DFT results

| Formula | Symmetry | Case | Method | Remark | Result |
|---|---|---|---|---|---|
| BaYS2 | No. 160 | - | r²SCAN+rVV10 | - | fraction of incident sunlight absorbed by an opaque specimen 60 %; T_lum (film thickness 10 nm) 88 %; energy width ΔE of the hyperbolic window 0.16 eV; average imaginary part of the interband relative permittivity (800–2500 nm) 7.8 |
| Ba2YbTaO6 | No. 87 | - | r2SCAN | - | local magnetic moment on Yb 0.94 μ_B |
| Y5Pb3 | No. 193 | - | r2SCAN | - | total spin magnetic moment with spin-orbit coupling 0.64 μB per formula unit |
| Sr3In2P4 | Pnnm | C on P's site, site 4g at 0.24 0.57 0, in the growth that favours it most | r²SCAN+rVV10 with HSE06 band edges | - | formation energy ΔE_f with the Fermi level at the center of the bandgap 3.12 eV |
| Mg3HgBr8 | R-3m | - | r²SCAN+rVV10 shifted to the HSE06 gap | - | direct absorption edge (α = 1 μm⁻¹) 3.45 eV; computed onset–gap separation (E_onset − E_gap) 0.60 eV; direct absorption edge (α = 10 μm⁻¹) 4.53 eV; direct optical absorption coefficient α at λ = 589 nm 0.00 per μm; maximum theoretical PV efficiency for a 0.5-micrometer-thick absorber (direct absorption only) 1.7 % |
| Ti2Ni2Cu2InAl | No. 115 | - | r2SCAN | - | Ti 3d electron count per atom (filled states) 3.0; Ti 3d-band center vs. E_F (occupied states) -2.07 eV; Ni 3d electron count per atom (filled states) 8.9; Ni 3d-band center vs. E_F (occupied states) -2.07 eV; Cu 3d electron count per atom (filled states) 9.7; Cu 3d-band center vs. E_F (occupied states) -3.63 eV |
| olivine-type Mg2GeSe4 | - | Al_Ge defect, in the growth that favours it most | r²SCAN with HSE06 band edges | further charges may be stable | formation energy in the +1 charge state with the Fermi level at the valence band maximum 1.15 eV; formation energy in the 0 charge state with the Fermi level at the valence band maximum 0.89 eV; formation energy in the -1 charge state with the Fermi level at the valence band maximum 1.38 eV |
| Ca4LaY3Se8 | No. 166 | - | r²SCAN+rVV10 | - | calcium 3d density of states at the Fermi energy per eV per calcium atom 0.28; lanthanum 5d density of states at the Fermi energy per eV per lanthanum atom 1.00; lanthanum 4f density of states at the Fermi energy per eV per lanthanum atom 0.17; yttrium 4d density of states at the Fermi energy per eV per yttrium atom 1.05; selenium 4p density of states at the Fermi energy per eV per selenium atom 0.066 |
| Sr2MnTiO6 | No. 123 | - | r²SCAN+U | - | bulk modulus K 188 GPa |
| CaLa2Pd4As4 | No. 47 | - | r2SCAN | - | As 4s electron count per atom (filled states) 1.6; As 4s-band center vs. E_F (occupied states) -11.72 eV; As 4p electron count per atom (filled states) 3.8; As 4p-band center vs. E_F (occupied states) -3.71 eV |
| hafnium lanthanum tantalum titanium oxide glass (La/(Hf+La+Ta+Ti) = 0.24, Ta/(Hf+La+Ta+Ti) = 0.16, Ti/(Hf+La+Ta+Ti) = 0.07) | - | - | r²SCAN with HSE06's shift | a learned potential made the glass | computed E_Tauc 4.702 eV; refractive index at a wavelength of 633 nm 2.089 |
| ordered Cd0.25Zn0.75O | No. 156 | - | r2SCAN | - | V_zz at the Cd nucleus -1.41 ×10²¹ V/m²; electric field gradient asymmetry η at the cadmium nucleus 0.00 |
| MgScCuZn | No. 216 | - | r2SCAN | - | a 6.444 angstrom; crystal density 4.919 g/cm3; mean nearest-neighbour (NN) spacing 2.790 angstrom |
| MgIn2Sc3Cu6 | No. 71 | - | r2SCAN | - | formation energy per atom -0.3 eV per atom |
| ordered Hf0.5Ti0.5O2 | No. 13 | Cl_O defect, site 4g at 0.24 0.08 0.59, in the growth that favours it most | r²SCAN with HSE06 band edges | further charges may be stable | formation energy in the +1 charge state with the Fermi level at the valence band maximum -1.27 eV |
| MnGa2PuO8 | No. 65 | - | r2SCAN | - | hull distance 96 meV atom⁻¹; cohesive energy 5.08 eV per atom; crystal density 7.29 g/cm3; heat of formation with spin-orbit effects included -2.215 eV per atom |
| silicon titanium calcium boron oxide glass (Ti/(Si+Ti+Ca+B) = 0.21, Ca/(Si+Ti+Ca+B) = 0.13, B/(Si+Ti+Ca+B) = 0.1) | - | - | r²SCAN+rVV10 | a learned potential made the glass | mass per unit volume 2.601 g/cm3; Young's modulus (Y) 63.752 GPa; average cation CN 4.372; avg. bond length 1.809 angstrom; formation energy -3.034 eV per atom |
| MgIn2SnAs4 | I-42m | - | r²SCAN+rVV10 | - | hull distance 0.0 meV atom⁻¹; cohesive energy 3.23 eV per atom; crystal density 5.03 g/cm3; heat of formation with spin-orbit effects included -0.381 eV per atom |
| Y2C electride | R-3m | -0.8% biaxial strain in the (0001) plane | HSE06 | - | electronic DOS in a window of about ±0.2 eV centered on the Fermi energy 0.584 states/eV per atom; average band velocity magnitude at E_F 2.410 10⁵ m/s; energy difference ΔE with respect to the unstrained lattice 1.946 meV atom⁻¹; direction-averaged in-plane stress σ_ip (positive for tension) -1.625 GPa |
| CdI2-type nickel dioxide | - | Cl_O defect | r²SCAN+rVV10 with HSE06 band edges | - | zero-phonon line (ZPL) for hole capture at q = 0 1.67 eV; lattice relaxation energy for hole capture by the 0 charge state 0.29 eV; mean phonon energy ħω for hole capture at q = 0 53 meV; free-to-bound emission peak (radiative hole capture, initial q = 0) 1.38 eV |
| thorium nitride bromide (ThNBr) | No. 129 | V_Th defect | HSE06 | - | (+2/+1) defect level above the top of the valence band 1.56 eV; (+2/+1) defect level below the bottom of the conduction band 2.07 eV; (+1/-4) defect level above the top of the valence band 1.75 eV; (+1/-4) defect level below the bottom of the conduction band 1.88 eV |
| Rb3SeO4F | P-43m | - | SevenNet-0 (machine-learned potential) | - | V/N 22 Å³ per atom |
| La3Mg2Pt3In | Amm2 | - | r2SCAN | - | absolute value of the nuclear quadrupole coupling constant of indium 30.6 MHz; highest pure quadrupole resonance frequency of indium 5.09 MHz |
| Ti6PtTe2 | No. 189 | neutral V_Ti defect (11-fold site), 27-atom cell, from the pure elements | r2SCAN | - | formation energy E_f 1.3 eV |
| Co8Sn | No. 139 | - | r2SCAN | - | formation energy per atom 0.1 eV per atom |
| CsNpTe2 | No. 194 | - | r²SCAN+rVV10 shifted to the HSE06 gap | - | ordinary index n_o at 589 nm (E ⊥ c) 3.11; n (E ∥ c, λ = 589 nm) 2.54 |
| aluminum phosphate (AlPO4) | No. 4 | electrons as charge carriers | r²SCAN + SOC | - | maximum PF/τ at 600 K 8.7 ×10¹⁰ W/(m K² s); maximum PF/τ at 900 K 16 ×10¹⁰ W/(m K² s) |
| Pt2PdSi | Cmcm | - | r2SCAN | - | formation energy per atom -0.6 eV per atom |
| ordered Mg1.5Zn0.5Pd3 | No. 11 | - | r2SCAN | - | computed band gap 0.0 eV |
| lutetium titanate (Lu2Ti2O7) | No. 12 | - | HSE06+BSE | doubtful | binding energy of the first direct exciton 1.086 eV; excitation energy of the lowest-lying bright excitonic state 4.596 eV; n at 589 nm including e–h interaction 2.080 |
| Fd-3m LaRu2(110) on Fm-3m HgF2(110) | - | - | r²SCAN+rVV10 | this method failed a lab check: work of separation | work of interfacial separation 4.02 J/m² |
| B0.688N0.312:H glass (7 at.% H, density 3.092 g/cm³) | - | - | r²SCAN+rVV10 | a learned potential made the glass; the glass is under strong stress | harmonic lattice specific heat C_V at 500 K 1.43 J g⁻¹ K⁻¹; harmonic lattice specific heat C_V at 600 K 1.61 J g⁻¹ K⁻¹ |